| crystal | symmetry | theory | HSE06 adsorption energy of O [eV] |
|---|---|---|---|
| ordered In0.75Al0.25Sb (100) | #215 | the study of adsorption in HSE06 (starting from r²SCAN+rVV10's structures) | 0.33 |